{"compound": "Ag2Ga2TeSe3", "space_group": "C2, no. 5", "method": "r²SCAN+rVV10 shifted to the HSE06 gap", "static index of refraction (electronic only)": 2.78, "ε_∞": 7.75, "n(589 nm)": 3.12, "static electronic birefringence": 0.050, "birefringence at a wavelength of 589 nm": 0.125, "direct absorption edge (α = 1 μm⁻¹) [eV]": 1.53}
{"compound": "Y2Si(PO4)2(P2O7)", "space_group": "P21212", "method": "r²SCAN shifted to the HSE06 gap", "static index of refraction (electronic only)": 1.57, "ε_∞": 2.47, "n(589 nm)": 1.58, "static electronic birefringence": 0.040, "birefringence at a wavelength of 589 nm": 0.041, "Abbe number": 75}
{"compound": "Cd4Al6MoO16", "space_group": "I-43m", "method": "r²SCAN shifted to the HSE06 gap", "static index of refraction (electronic only)": 1.72, "ε_∞": 2.96, "n(589 nm)": 1.75, "Abbe number": 39, "direct absorption edge (α = 1 μm⁻¹) [eV]": 5.38, "calculated absorption threshold measured from the band-gap energy [eV]": 0.63}
{"compound": "K2SiP2", "space_group": "Ibam", "method": "r²SCAN+rVV10 shifted to the HSE06 gap", "static index of refraction (electronic only)": 2.33, "ε_∞": 5.44, "n(589 nm)": 2.52, "static electronic birefringence": 0.313, "birefringence at a wavelength of 589 nm": 0.409, "direct absorption edge (α = 1 μm⁻¹) [eV]": 2.58}
{"compound": "C6H18Cl2MnN18O4", "space_group": "P3, no. 143", "method": "r²SCAN+rVV10 shifted to the HSE06 gap", "static index of refraction (electronic only)": 1.67, "ε_∞": 2.78, "n(589 nm)": 1.69, "static electronic birefringence": 0.055, "birefringence at a wavelength of 589 nm": 0.059, "Abbe number": 52}
{"compound": "NaTlIn2Br8", "space_group": "R32, no. 155", "method": "r²SCAN+rVV10 shifted to the HSE06 gap", "static index of refraction (electronic only)": 1.89, "ε_∞": 3.57, "n(589 nm)": 1.95, "static electronic birefringence": 0.022, "birefringence at a wavelength of 589 nm": 0.027, "Abbe number": 22}
{"compound": "K3AgCo2Cl8", "space_group": "P-3m1, no. 164", "method": "r²SCAN+U+rVV10 shifted to the HSE06 gap", "static index of refraction (electronic only)": 1.69, "ε_∞": 2.84, "n(589 nm)": 1.72, "static electronic birefringence": 0.036, "birefringence at a wavelength of 589 nm": 0.037, "Abbe number": 32}
{"compound": "Cs3GeAsSe5", "space_group": "P21/c, no. 14", "method": "r²SCAN+rVV10 shifted to the HSE06 gap", "static index of refraction (electronic only)": 2.26, "ε_∞": 5.11, "n(589 nm)": 2.45, "static electronic birefringence": 0.176, "birefringence at a wavelength of 589 nm": 0.254, "Abbe number": 7.1}
{"compound": "C10H10Cl2N6O", "space_group": "P-1, no. 2", "method": "r²SCAN+rVV10 shifted to the HSE06 gap", "static index of refraction (electronic only)": 1.79, "ε_∞": 3.20, "n(589 nm)": 1.83, "static electronic birefringence": 0.205, "birefringence at a wavelength of 589 nm": 0.231, "Abbe number": 24}
{"compound": "CsLiNpBr5", "space_group": "P-1", "method": "r²SCAN+rVV10 shifted to the HSE06 gap", "static index of refraction (electronic only)": 1.76, "ε_∞": 3.08, "n(589 nm)": 1.79, "static electronic birefringence": 0.039, "birefringence at a wavelength of 589 nm": 0.043, "Abbe number": 34}
{"compound": "In7Br9", "space_group": "Pa-3, no. 205", "method": "r²SCAN+rVV10 shifted to the HSE06 gap", "static index of refraction (electronic only)": 2.41, "ε_∞": 5.83, "n(589 nm)": 2.66, "direct absorption edge (α = 1 μm⁻¹) [eV]": 2.43, "calculated absorption threshold measured from the band-gap energy [eV]": 0.40, "direct absorption edge (α = 10 μm⁻¹) [eV]": 2.75}
{"compound": "Mn3Cr(PO4)4", "space_group": "Pm, no. 6", "method": "r²SCAN+U shifted to the HSE06 gap", "static index of refraction (electronic only)": 1.87, "ε_∞": 3.51, "n(589 nm)": 1.94, "static electronic birefringence": 0.119, "birefringence at a wavelength of 589 nm": 0.151, "Abbe number": 14}